Task: estimate the r2SCAN+rVV10 result for orthorhombic C7H7N3 (Pca21).
Answer: mean electron effective mass 1.80 electron masses